Calculated properties

triclinic ordered Ge0.5SiSn0.5PbC2 in P1 was studied in HSE06 hybrid DFT, where its conventional cell volume (10 atoms) equals 159.7 Å³ and its volume per atom equals 15.97 Å³.
Sc2RhZn3 in R-3m was studied in r2SCAN meta-GGA, where its conventional cell volume (hexagonal axes) equals 292.2 Å³, its number of atoms in the cell equals 18 and its volume per atom equals 16.23 Å³.
triclinic C8H10N2Se6 in P1 was studied in rVV10, where its conventional cell volume (Z = 1) equals 357.2 Å³.
orthorhombic chromium tin tantalum oxide CrSn2TaO8 in Immm was studied in r²SCAN+rVV10, where its conventional cell volume (48 atoms) equals 547.2 Å³.
Within GGA-PBE, orthorhombic As2O5Si in P2_12_12 is found to have a conventional cell volume of 323.7 Å³ and a number of atoms in the cell of 16.
Within r²SCAN+rVV10, tetragonal INpO in P4/nmm is found to have a conventional cell volume (6 atoms) of 148.4 Å³.
orthorhombic titanium platinum silicide TiPtSi2 in Pmn2_1 was studied in PET-MAD-S 1.6 (machine-learned potential), where its conventional cell volume equals 114.6 Å³ and its number of formula units Z equals 2.
LaNiSb in P63/mmc was studied in r2SCAN meta-GGA, where its conventional cell volume (6 atoms) equals 142.9 Å³.
orthorhombic ordered In0.25Ga0.5Al0.25As in Amm2 was studied in r²SCAN+D4, where its conventional cell volume equals 382.3 Å³ and its number of atoms in the cell equals 16.
Within r2SCAN meta-GGA, KSbO2 in C2/c is found to have a conventional cell volume of 300.2 Å³ and a number of atoms in the cell of 16.
Within r²SCAN+rVV10, KLi2PaBr8 in C2/m is found to have a conventional cell volume of 800.6 Å³ and a number of formula units Z of 2.
Within SevenNet-l3i5 (machine-learned potential), orthorhombic Nb-W-Ni-Rh compound NbWNi2Rh2 in Imm2 is found to have a conventional cell volume of 168.7 Å³ and a number of atoms in the cell of 12.